DFT results

PBEsol+U gives VF4 (vanadium(IV) fluoride) (P21/c, No. 14) a position of the strongest infrared absorption band of 454 cm-1, an intensity of the strongest infrared line of 590 km/mol, a total IR intensity of 2316 km/mol and a wavenumber of the highest-lying longitudinal polar phonon of 859 cm-1.

r2SCAN+U+rVV10 gives K3Mo2Br9 (P63/m, No. 176) an E_f of -1.36 eV/atom.